DFT results

At the PBEsol level, W2Co21B6 in #225 shows a resistivity ρ at 300 K of 40 μΩ cm.